Task: estimate the PBEsol result for Ni2Mo3O8 (P63mc) (remark: doubtful: this method may have relaxed the cell to another structure than the given one).
Answer: unit-cell volume (26 atoms) 285.5 Å³ and volume per atom 10.98 Å³

Task: estimate the SevenNet-l3i5 (machine-learned potential) result for Hf2Ti2Al3 (P6/mmm).
Answer: unit-cell volume (7 atoms) 126.8 Å³

Task: estimate the r2SCAN+U result for cesium uranium oxide (CsU2O6) (Imma).
Answer: unit-cell volume (36 atoms) 705.2 Å³

Task: estimate the r2SCAN+U result for barium iron niobium oxide (BaFe2Nb2O9) (Fmm2).
Answer: unit-cell volume 800.8 Å³, number of atoms in the cell 56 and volume per atom 14.30 Å³